With HSE06 hybrid DFT, we obtain for tetragonal LaAsO4 (space group I41/a, No. 88) an E_f of -2.5 eV/atom. As measured, LaAsO4 (P21/c) has a formation enthalpy of -1556.9 kJ/mol (298 K).